Q: What does rev-vdW-DF2 give for 3C-GeC?
A: The cell volume (8 atoms) is 98.88 Å³.

Task: estimate the HSE06 result for WNiCa2O6 in P2_1/c.
Answer: cell volume (Z = 2) 229.3 Å³ and volume per atom 11.47 Å³